First-principles data

Within r2SCAN+rVV10, Co2Se [Cmcm, orthorhombic] is found to have a distance to the convex hull of 134 meV atom⁻¹, an E_coh of 4.30 eV per atom, a density of states at the Fermi level of 0.75 per eV per atom, an unenhanced Sommerfeld coefficient γ of 5.31 mJ/(mol K²) and a mass per unit volume of 6.97 g/cm³.
La4GeSbS2 [P2/m, monoclinic] was studied in r2SCAN+rVV10, where its distance to the convex hull equals 51 meV atom⁻¹, its E_coh equals 5.58 eV per atom, its density of states at the Fermi level equals 0.30 per eV per atom, its unenhanced Sommerfeld coefficient γ equals 5.60 mJ/(mol K²), its mass per unit volume equals 5.81 g/cm³ and its formation enthalpy with spin-orbit coupling equals -1.845 eV per atom.
Within r²SCAN, Na3Pu2SnS6 [C2/m, monoclinic] is found to have a distance to the convex hull of 21 meV atom⁻¹, an E_coh of 4.13 eV per atom, a density of states at the Fermi level of 0.39 per eV per atom, an unenhanced Sommerfeld coefficient γ of 11.0 mJ/(mol K²), a mass per unit volume of 5.08 g/cm³ and a formation enthalpy with spin-orbit coupling of -1.570 eV per atom.
Within r²SCAN, K3ThPa2O9 [P-3m1, trigonal] is found to have a distance to the convex hull of 86 meV atom⁻¹, an E_coh of 6.29 eV per atom, a density of states at the Fermi level of 0.47 per eV per atom, an unenhanced Sommerfeld coefficient γ of 16.7 mJ/(mol K²), a mass per unit volume of 6.20 g/cm³ and a formation enthalpy with spin-orbit coupling of -3.207 eV per atom.
ZrAgAuIn [F-43m, cubic] was studied in r²SCAN, where its distance to the convex hull equals 112 meV atom⁻¹, its E_coh equals 3.95 eV per atom, its density of states at the Fermi level equals 0.36 per eV per atom, its unenhanced Sommerfeld coefficient γ equals 3.40 mJ/(mol K²), its mass per unit volume equals 10.99 g/cm³ and its formation enthalpy with spin-orbit coupling equals -0.366 eV per atom.
Within r²SCAN, Ba3Pd2Sn3 [Cmcm, orthorhombic] is found to have a distance to the convex hull of 87 meV atom⁻¹, an E_coh of 3.76 eV per atom, a density of states at the Fermi level of 0.46 per eV per atom, an unenhanced Sommerfeld coefficient γ of 8.72 mJ/(mol K²), a mass per unit volume of 6.51 g/cm³ and a formation enthalpy with spin-orbit coupling of -0.746 eV per atom.
Within r2SCAN+rVV10, NbTeSe [R3m, rhombohedral] is found to have a distance to the convex hull of 16 meV atom⁻¹, an E_coh of 4.76 eV per atom, a density of states at the Fermi level of 0.40 per eV per atom, an unenhanced Sommerfeld coefficient γ of 2.82 mJ/(mol K²), a mass per unit volume of 6.67 g/cm³ and a formation enthalpy with spin-orbit coupling of -0.769 eV per atom.
Within r²SCAN, Li8Nd7Ge10 [Cmmm] is found to have a distance to the convex hull of 0.0 meV atom⁻¹, a density of states at the Fermi level of 0.15 per eV per atom, an unenhanced Sommerfeld coefficient γ of 9.0 mJ/(mol K²) and a mass per unit volume of 5.82 g/cm³.
Ag5Al6 [Cm, monoclinic] was studied in r²SCAN, where its distance to the convex hull equals 48 meV atom⁻¹, its E_coh equals 3.25 eV per atom, its density of states at the Fermi level equals 0.29 per eV per atom, its unenhanced Sommerfeld coefficient γ equals 7.5 mJ/(mol K²) and its mass per unit volume equals 6.44 g/cm³.
Within r²SCAN, ZrCuZn [P-62m] is found to have a distance to the convex hull of 4 meV atom⁻¹, an E_coh of 3.97 eV per atom, a density of states at the Fermi level of 0.70 per eV per atom, an unenhanced Sommerfeld coefficient γ of 4.92 mJ/(mol K²) and a mass per unit volume of 7.59 g/cm³.
SnSbSe4 [P2/m, monoclinic] was studied in r2SCAN+rVV10, where its distance to the convex hull equals 38 meV atom⁻¹, its E_coh equals 3.15 eV per atom, its density of states at the Fermi level equals 0.36 per eV per atom, its unenhanced Sommerfeld coefficient γ equals 5.10 mJ/(mol K²), its mass per unit volume equals 5.78 g/cm³ and its formation enthalpy with spin-orbit coupling equals -0.299 eV per atom.
Within r²SCAN, GdRuGa3 [Pm-3m, cubic] is found to have a distance to the convex hull of 17 meV atom⁻¹, an E_coh of 4.37 eV per atom, a density of states at the Fermi level of 0.36 per eV per atom, an unenhanced Sommerfeld coefficient γ of 4.20 mJ/(mol K²) and a mass per unit volume of 8.82 g/cm³.
Within r²SCAN, CaMnB4 [Cmmm, orthorhombic] is found to have a distance to the convex hull of 12 meV atom⁻¹, an E_coh of 5.45 eV per atom, a density of states at the Fermi level of 0.12 per eV per atom, an unenhanced Sommerfeld coefficient γ of 1.74 mJ/(mol K²) and a mass per unit volume of 3.96 g/cm³.
Within r²SCAN, MgHfRh2 [P4/mmm] is found to have a distance to the convex hull of 15 meV atom⁻¹, an E_coh of 5.63 eV per atom, a density of states at the Fermi level of 0.26 per eV per atom, an unenhanced Sommerfeld coefficient γ of 2.44 mJ/(mol K²), a mass per unit volume of 10.57 g/cm³ and a formation enthalpy with spin-orbit coupling of -0.894 eV per atom.
Within r²SCAN, CaAs2P [P-1, triclinic] is found to have a distance to the convex hull of 5 meV atom⁻¹, an E_coh of 3.50 eV per atom, a density of states at the Fermi level of 0.007 per eV per atom, an unenhanced Sommerfeld coefficient γ of 0.060 mJ/(mol K²) and a mass per unit volume of 4.09 g/cm³.
Ba6UO8 [Fm-3m, cubic] was studied in r2SCAN+U, where its distance to the convex hull equals 17 meV atom⁻¹, its density of states at the Fermi level equals 0.15 per eV per atom, its unenhanced Sommerfeld coefficient γ equals 5.1 mJ/(mol K²), its mass per unit volume equals 6.02 g/cm³ and its Fermi-level DOS including spin-orbit effects equals 0.15 per eV per atom.